Calculated properties

SnLa<sub>4</sub>PTe<sub>2</sub> (P2/m) / r2SCAN+SOC / volume 33.2 Å³/atom
hexagonal CsMgCl3 (P63/mmc) / r2SCAN / volume 28.4 Å³/atom